DFT results

PET-OMat-S+D3(BJ) (machine-learned potential) run on CdBeSeTe in R3m finished: unit cell volume (hexagonal axes, 12 atoms) = 299.7 Å³
CAM-B3LYP run on tetragonal HfZr2SiO8 in I-42m finished: unit cell volume = 256.4 Å³, number of formula units Z = 2
DFT (PBEsol) run on trigonal MgPbSSe in P3m1 finished: conventional cell volume = 120.1 Å³, number of atoms in the cell = 4
DFT (r2SCAN) run on tetragonal Sc2Rh2In in P4/mbm finished: unit-cell volume = 181.6 Å³, number of formula units Z = 2
GFN1-xTB (tight binding) run on hexagonal lead telluride in P6_3/mmc finished: conventional cell volume (Z = 2) = 120.5 Å³, volume per atom = 30.13 Å³
DFT (r2SCAN) run on tetragonal SrFeO2F in P4/mmm finished: unit cell volume (5 atoms) = 61.45 Å³
DFT (PBE) run on trigonal Fe2SeTe in P3m1 finished: conventional cell volume = 74.62 Å³, number of formula units Z = 1, volume per atom = 18.66 Å³
r²SCAN+rVV10 run on orthorhombic Y2As in Cmcm finished: unit cell volume (12 atoms) = 305.8 Å³